Calculations on CaGa2MoO6 [C2/c] with r²SCAN+U yield a quadrupole coupling size (Ga) of 18.9 MHz, a highest NQR line (Ga) of 10.4 MHz, a field gradient Vzz (Mo) of 16.0 ×10²¹ V/m², a field gradient's asymmetry (Mo) of 0.11, a quadrupole coupling size (Mo) of 8.51 MHz and a highest NQR line (Mo) of 2.55 MHz.
With DFT (r2SCAN), we obtain for AlNi2Sc [P63/mmc, No. 194] a quadrupole coupling size (Ni) of 8.85 MHz, a highest NQR line (Ni) of 4.42 MHz, a field gradient Vzz (Al) of -2.41 ×10²¹ V/m², a field gradient's asymmetry (Al) of 0.00, a quadrupole coupling size (Al) of 8.53 MHz and a highest NQR line (Al) of 2.56 MHz.
Calculations on SnNi2Sc [P63/mmc, No. 194] with DFT (r2SCAN) yield a quadrupole coupling size (Ni) of 15.4 MHz, a highest NQR line (Ni) of 7.70 MHz, a field gradient Vzz (Sn) of 19.9 ×10²¹ V/m² and a field gradient's asymmetry (Sn) of 0.00.